First-principles data

Formula	Symmetry	Method	net magnetization [Bohr magnetons per atom]	observed
manganese palladium copper telluride (MnPd<sub>4</sub>Cu<sub>2</sub>Te)	R-3m	r²SCAN	0.0	-
thallium barium molybdenum chloride (Tl<sub>2</sub>BaMoCl<sub>8</sub>)	P2/m	r²SCAN+U+rVV10	0.0	-
Ba<sub>4</sub>C<sub>4</sub>F<sub>2</sub>MgN<sub>8</sub>	P2<sub>1</sub>/c	HSE	0.0	-
Al<sub>8</sub>BaBe<sub>4</sub>CsLaMg<sub>4</sub>N<sub>16</sub>Sr	I-4	r²SCAN	0.0	-
Gd6MgSi2S14	P3	r²SCAN	0.0	-
rhombohedral lanthanum ferrite	-	r²SCAN+U	0.0	LaFeO3 (orthorhombic perovskite, Pnma): saturation moment per atom = 0.0088 μB (single crystal, in a saturating field, weak ferromagnetic moment of canted antiferromagnet, bulk)
N<sub>2</sub>OZr<sub>6</sub>	P4<sub>2</sub>/mnm	r²SCAN	0.0	-
magnesium vanadium oxide (Mg<sub>3</sub>VO<sub>4</sub>)	Cmmm	r²SCAN	0.0	-
monoclinic Cs2Sc2US6	No. 12	r²SCAN+rVV10	0.2	-
NiAs-type chromium(II) selenide	-	r²SCAN	2.0	-
Cs2Rb3PuO6	C2/m	r²SCAN+U	0.1	-
strontium palladium oxide (Sr<sub>3</sub>PdO<sub>4</sub>)	P2/m	r²SCAN	0.0	-